First-principles data

Calculations on Na2 O4 Te1 (space group #60) (temp. 300 K) with DFT (r2SCAN) yield a κ_lat of 1.4 W m-1 K-1, an isotope-pure lattice thermal conductivity (LTC) of 1.4 W m-1 K-1, a lattice thermal conductivity at a crystallite size of 100 nm of 1.3 W m-1 K-1, a lattice component of thermal diffusivity of 0.57 mm²/s, an isochoric heat capacity per unit volume of 2.47 MJ/(m³ K) and a Cv-weighted anharmonic phonon linewidth as % of frequency of 4.8.

With r2SCAN+rVV10, we obtain for ordered W0.5Mo0.5Te1.5Se0.5 (space group #156) (temp. 600 K) a κ_lat of 10 W m-1 K-1, an isotope-pure lattice thermal conductivity (LTC) of 10 W m-1 K-1, a lattice thermal conductivity at a crystallite size of 100 nm of 6.2 W m-1 K-1, a lattice component of thermal diffusivity of 6.0 mm²/s, an isochoric heat capacity per unit volume of 1.68 MJ/(m³ K) and a Cv-weighted anharmonic phonon linewidth as % of frequency of 0.76.

Calculations on titanite (CaTiSiO5) (space group #15) (temp. 300 K) with DFT (r2SCAN) yield a phononic part of the thermal conductivity for heat flow along the crystallographic a axis of 3.5 W m-1 K-1, a b-direction phonon thermal conductivity kph of 3.3 W m-1 K-1 and a phonon thermal conductivity parallel to c of 3.6 W m-1 K-1. Experimentally, CaTiSiO5 (sphene) has a thermal conductivity of 2.34 W/(m K). Experimentally, CaTiSiO5 (titanite, P21/c) has a thermal conductivity of 2.34 W/(m K) (293 K).

Calculations on CuPSe (space group Pnma) (at 300 K) with DFT (r2SCAN) (remark: metallic, and in good metals electrons carry most of the heat; the lattice part leaves out scattering by electrons, so may be too high) yield a κ_lat of 6.8 W m-1 K-1, an isotope-pure lattice thermal conductivity (LTC) of 6.9 W m-1 K-1, a lattice thermal conductivity at a crystallite size of 100 nm of 4.0 W m-1 K-1, a lattice component of thermal diffusivity of 3.5 mm²/s, an isochoric heat capacity per unit volume of 1.96 MJ/(m³ K) and a Cv-weighted anharmonic phonon linewidth as % of frequency of 1.6.